Simulation summary

According to r²SCAN+rVV10, the Pt(100)/MgSe(100) interface (remark: this method failed a lab check: work of separation) has a W_sep of 1.77 J/m^2.

According to r²SCAN+rVV10, the InGaN₂(010) [wurtzite (10-10)]/Tb₂O₂Te(101) interface has a W_sep of 1.36 J/m^2, a closest atomic contact across the interface of 2.17 Å and an interfacial dipole shift of 1.39 eV.